DFT results

## Co2WSi2 (I4/mmm), Ti substituting for W, 1 in 5
BEEF-vdW results
remark: doubtful: the average over energy may be far from the value at the Fermi level itself, and can even change the other way
N(E) within ~0.4 eV of E<sub>F</sub>: 0.643 states/eV per atom

## C<sub>19</sub>H<sub>13</sub>N (P-1, no. 2)
r2SCAN+rVV10 results
energy separation between the two highest valence bands: 0.00 eV

## Tb<sub>3</sub>NTe<sub>3</sub> (P2<sub>1</sub>/c, no. 14)
r2SCAN+rVV10 shifted to the HSE06 gap results
remark: 4f levels left out
calculated optical absorption onset relative to E<sub>g</sub>: 0.36 eV
direct optical absorption onset E<sub>onset</sub> at 10 μm⁻¹: 2.42 eV
α<sub>dir</sub>(589 nm): 2.2 per μm
ideal solar cell efficiency η (thickness L = 0.5 μm, direct absorption): 18.3 %

## Zr<sub>5</sub>Sn<sub>3</sub>Ge (P6<sub>3</sub>/mcm, no. 193)
r²SCAN results
density of states at the Fermi level: 0.50 per eV per atom

## La<sub>3</sub>RhGa (C2/m, no. 12)
r²SCAN results
lightness in the CIE L*a*b* color space: 80
CIE 1976 a* coordinate: -2
CIE b*: 5
C* (CIELAB color): 5

## scheelite DyVO<sub>4</sub>
r²SCAN results
high-frequency dielectric constant ε<sub>∞</sub>: 4.64
ionic dielectric constant: 10.7
index of refraction (n): 2.15
birefringence Δn: 0.098
optical reflectivity at photon energies below E<sub>g</sub>: 0.134
optical polarizability: 9.22 Å³ per formula unit

## Rb2SnMg2Te4 (C2/m)
PET-OMAD-S (machine-learned potential) results
cell volume per atom: 35.0 Å³ per atom

## Hf<sub>2</sub>Ni<sub>3</sub>Cu<sub>2</sub> (C2/m, no. 12)
r²SCAN results
real part ε<sub>1</sub> of the complex permittivity for 633 nm light: -5.2
imaginary relative permittivity (2nk) at 633 nm: 18

## LaScNi2Sn2 (P-3m1), (10-10) surface, 7.6 Å film
HSE06 results
work function Φ: 4.63 eV

## amorphous Al53B39Li8 oxide
r2SCAN with HSE06's shift results
remark: a learned potential made the glass
calculated optical band gap E<sub>g</sub> from the Tauc plot: 6.511 eV
n at 633 nm: 1.594

## HfTaAl<sub>6</sub> (P4/mmm, no. 123)
r²SCAN results
real part ε<sub>1</sub> of the complex permittivity for 633 nm light: 17
imaginary relative permittivity (2nk) at 633 nm: 25

## Nb<sub>3</sub>W<sub>2</sub>Mo (Imma, no. 74)
r²SCAN results
formation enthalpy: -0.07 eV per atom

## B2 NiGa (Pm-3m, no. 221)
PBE0 results
length of lattice vector a: 2.882 Å
expt.: a = 2.896 Å

## MgPb<sub>3</sub>S<sub>3</sub>Se (R3m, no. 160)
rMS-RPBEl results
remark: doubtful: it includes the strain energy of another functional's geometry
formation enthalpy: -0.62 eV per atom

## La<sub>3</sub>Pd<sub>2</sub>Ag<sub>9</sub> (Immm, no. 71)
r²SCAN results
maximum ρλ over the transport axes: 38.2 ×10⁻¹⁶ Ω m²

## PbCu<sub>4</sub>(SeO<sub>3</sub>)<sub>4</sub>Br<sub>2</sub> (C2/c, no. 15)
r²SCAN results
energy separation to the next valence band of the same spin: 0.00 eV